## monoclinic Sc3Ta2NbC6 (C2/m)
r2SCAN results
distance between the nearest tantalum and carbon atoms: 2.22 angstrom
distance between the nearest niobium and carbon atoms: 2.23 angstrom
distance between the nearest scandium and carbon atoms: 2.32 angstrom

## hexagonal ScCoAl (P-62m)
r2SCAN results
distance between the nearest cobalt and aluminum atoms: 2.43 angstrom
distance between the nearest scandium and cobalt atoms: 2.70 angstrom

## Lu2RuRh (Fm-3m)
r2SCAN results
distance between the nearest lutetium and rhodium atoms: 2.87 angstrom
distance between the nearest lutetium and ruthenium atoms: 2.87 angstrom

## monoclinic Na4GeSe4·14H2O (C2)
r2SCAN+rVV10 results
distance between the nearest oxygen and hydrogen atoms: 0.97 angstrom
distance between the nearest hydrogen and selenium atoms: 2.27 angstrom
distance between the nearest germanium and selenium atoms: 2.34 angstrom
distance between the nearest sodium and oxygen atoms: 2.34 angstrom

## trigonal HgNpVI6 (P312)
r2SCAN+U+rVV10 results
distance between the nearest vanadium and iodine atoms: 2.86 angstrom
distance between the nearest neptunium and iodine atoms: 3.00 angstrom
distance between the nearest mercury and iodine atoms: 3.64 angstrom

## rhombohedral chromium(III) selenide
r2SCAN results
distance between the nearest chromium and selenium atoms: 2.52 angstrom

## tetragonal Sc2AlGe2 (P4/mbm)
r2SCAN results
distance between nearest germanium atoms: 2.49 angstrom
distance between the nearest aluminum and germanium atoms: 2.63 angstrom
distance between the nearest scandium and germanium atoms: 2.73 angstrom

## La2AuSe (Cmcm)
r2SCAN+rVV10 results
distance between the nearest lanthanum and selenium atoms: 3.02 angstrom
distance between the nearest lanthanum and gold atoms: 3.09 angstrom